formula & symmetry & theory & remark & result \\
\hline
Li2TiF6 & P42/mnm, tetragonal & r2SCAN & - & volume of the unit cell (Z = 2) 189.7 Å³ \\
ZrGeTe & P4/nmm, tetragonal & r2SCAN & - & unit-cell volume 143.2 Å³; number of atoms in the cell 6 \\
La3MgCu3 & Cmcm, orthorhombic & r2SCAN & - & volume of the conventional unit cell 676.8 Å³; number of atoms in the cell 28 \\
NaCd2InS4 & Amm2 & r2SCAN & - & volume of the conventional unit cell 417.8 Å³; number of formula units Z 2 \\
Mg2Pb2SeTe3 & P-4m2, tetragonal & PBEsol & - & conventional cell volume 302.0 Å³; number of formula units Z 1 \\
Ge2BiGaSe5 & Cm, monoclinic & HSE06 & - & cell volume V (Z = 2) 510.0 Å³ \\
Li3BiN2 & P-3m1, trigonal & r2SCAN & - & cell volume V (Z = 1) 64.56 Å³; volume per atom 10.76 Å³ \\
Ru2Sb3 & R-3c, rhombohedral & PBEsol & - & volume of the conventional unit cell (hexagonal axes) 636.6 Å³; number of atoms in the cell 30 \\
SiCoGe & Pnma & PBEsol & - & cell volume 166.0 Å³; number of formula units Z 4 \\
GaAl4N5 & I-4, tetragonal & r2SCAN & - & unit cell volume 212.2 Å³; number of formula units Z 2; volume per atom 10.61 Å³ \\
Ba2ZnTeO6 & Fm-3m, cubic & MACE-MPA-0 (machine-learned potential) & - & cell volume (Z = 4) 569.7 Å³; volume per atom 14.24 Å³ \\
AlAsO4 & P2/c, monoclinic & r2SCAN & - & volume of the conventional unit cell (Z = 2) 105.6 Å³ \\
Pt2TeSe & R3m, rhombohedral & r2SCAN & - & unit-cell volume (hexagonal axes) 262.4 Å³; number of formula units Z 3 \\
Li2CO3 & C2221, orthorhombic & PBE0 & - & unit-cell volume 237.8 Å³; number of atoms in the cell 24; volume per atom 9.910 Å³ \\
RhPt2Ni5 & I4/mmm, tetragonal & r2SCAN & - & cell volume V (16 atoms) 198.0 Å³ \\
La2CoTiO6 & Fm-3m & MACE-MPA-0 (machine-learned potential) & not the ground state & cell volume V 493.7 Å³; number of formula units Z 4 \\
La3Pt7Cu2 & R-3m & r2SCAN & - & cell volume (hexagonal axes, Z = 3) 672.5 Å³ \\
Bi2(SO4)2(S2O3) & Cc, monoclinic & r2SCAN & - & unit cell volume (Z = 4) 990.8 Å³; volume per atom 14.57 Å³ \\
SnSi2 & P2/m & PET-MAD-S 1.6 (machine-learned potential) & - & unit cell volume 295.7 Å³; number of formula units Z 4 \\
Hf2SSe3 & P3m1 & r2SCAN+D3(BJ) & - & conventional cell volume 146.1 Å³; number of atoms in the cell 6 \\
Li2PbO3 & Cmc21, orthorhombic & PBEsol & - & unit cell volume (24 atoms) 299.5 Å³ \\
Ca2SbI & R-3m & r2SCAN+rVV10 & - & unit cell volume (hexagonal axes) 411.8 Å³; number of formula units Z 3 \\
CsMg4Bi3 & P4/mmm, tetragonal & PBEsol & - & unit-cell volume 262.6 Å³; number of atoms in the cell 8 \\
MnP-type ZrTe & Pnma & r2SCAN+rVV10 & - & volume of the unit cell 195.8 Å³; number of formula units Z 4 \\